With r²SCAN, we obtain for Ti5WAl2 [I4/mmm] a cell volume (Z = 2) of 263.2 Å³ and a volume per atom of 16.45 Å³.

With PET-OMAD-S (machine-learned potential), we obtain for YPd2Ag4 [I4/mmm] a volume of the conventional unit cell of 248.4 Å³ and a number of formula units Z of 2.